{"formula": "Zr4Sn2CN", "sg": "P-3m1", "xc": "PET-OMat-S (machine-learned potential)", "unit cell volume (8 atoms) [Å³]": 142.6}
{"formula": "KAlSi", "sg": "P-6m2", "xc": "PET-MAD-S 1.6 (machine-learned potential)", "unit cell volume (3 atoms) [Å³]": 83.79, "volume per atom [Å³]": 27.93}
{"formula": "InGaS2", "sg": "P63mc", "xc": "PET-OMAD-S+D3(BJ) (machine-learned potential)", "unit cell volume [Å³]": 178.8, "number of atoms in the cell": 8}
{"formula": "Ba2PF", "sg": "R-3m", "xc": "r2SCAN", "unit cell volume (hexagonal axes, 12 atoms) [Å³]": 348.0}